Crystal, Theory, Remark, Piezo constant e14 [C/m²]
c-zirconium(IV) nitride, r2SCAN, signs depend on the cell's orientation, -0.85